Simulation summary

We ran r2SCAN with HSE06 band edges on Sb_Ge in Mg2SnGeP4 [I-4, tetragonal] (under the most favorable growth conditions for the defect) and found that its formation energy with Fermi level in mid gap is 1.09 eV.

We ran r2SCAN with HSE06 band edges on H_i in skutterudite Ge3Ir2S3 (under the most favorable growth conditions for the defect) and found that its formation energy with Fermi level in mid gap is 0.98 eV.

We ran r2SCAN with HSE06 band edges on Al on Zn's site in Mg2ZnSeS2 [Cmc21] (in the growth that favours it most) (remark: further charges may be stable) and found that its formation energy with Fermi level in mid gap is -0.54 eV.

We ran r2SCAN with HSE06 band edges on Ni_Mg in Mg2CdS3 [Fdd2, orthorhombic] (8a site, fractional coordinates 0, 0, 0, growth limit where the defect forms most readily) (remark: further charges may be stable) and found that its formation energy with Fermi level in mid gap is 0.56 eV.

We ran r2SCAN with HSE06 band edges on Lu_i in Lu3ScO6 [R-3, rhombohedral] (under the most favorable growth conditions for the defect) and found that its formation energy with Fermi level in mid gap is 0.38 eV.

When V_Se in Zr2SeS3 [C2/m, monoclinic] (under the most favorable growth conditions for the defect) is calculated with r2SCAN+rVV10 with HSE06 band edges (remark: further charges may be stable), the formation energy with Fermi level in mid gap is 0.79 eV.

When Cl_S in 8H-ZnS (2b site (1/3, 2/3, 0.84), under the growth conditions most favorable for the defect) is calculated with r2SCAN with HSE06 band edges, the formation energy with Fermi level in mid gap is 0.26 eV.

We ran r2SCAN with HSE06 band edges on Si_B in CaAl2O(BO3)2 [R-3c, rhombohedral] (under the most favorable growth conditions for the defect) and found that its formation energy with Fermi level in mid gap is 2.17 eV.